crystal & symmetry & functional & result \\
\hline
barium tritelluride & P$\bar{4}$2$_1$m & AMSET (on HSE06's bands) & electron mobility in the photodiode 27.8 cm²/Vs; μ$_p$ in the photodiode 10.1 cm²/Vs \\
Pd2 Sc1 Y3 & Immm & r²SCAN & Drude plasma energy ħΩ_p 2.90 eV; v$_F$,rms 2.51 ×10⁵ m/s; ρλ 16.2 ×10⁻¹⁶ Ω m²; minimum plasma energy ħω_p 1.79 eV; ħω_p (max) 3.43 eV; ρλ product along the best axis 12.3 ×10⁻¹⁶ Ω m² \\